First-principles data

## hexagonal molybdenum disulfide [P-6m2, No. 187]
r2SCAN+D4 results
total magnetic moment: 0.00 μB/formula unit

## orthorhombic Sn2CrHf [Immm, No. 71]
DFT (r2SCAN) results
total spin moment: 0.00 μB/formula unit

## Mn2AuCuN [P4/mmm]
DFT (PBEsol) results
magnetic moment: 0.00 μB per formula unit

## tetragonal Au2VZr5 [P-4m2, No. 115]
PBEsol+SOC results
remark: not the ground state
magnetic moment per formula unit: 0.97 μB

## Cs3AgAl4O8 [Cmcm]
DFT (r2SCAN) results
net moment: 0.00 μB per formula unit

## trigonal lithium gallate [P3_121, No. 152]
DFT (r2SCAN) results
magnetic moment: 0.00 μB per formula unit

## monoclinic AuNaSe2 [P2_1/c, No. 14]
DFT (r2SCAN) results
magnetic moment: 0.00 μB/formula unit

## Ba2Pt [P63/mmc]
DFT (PBE) results
magnetic moment: 0.00 μB/formula unit